Calculated properties

1. tetragonal Rh$_{13}$Cu$_2$ (I4/mmm, #139): r2SCAN meta-GGA magnetic moment per formula unit 0.00 μB
2. orthorhombic Co$_5$Ag$_3$ (Pmm2, #25): revTPSS (remark: another spin order may be lower) magnetic moment per formula unit 9.12 μB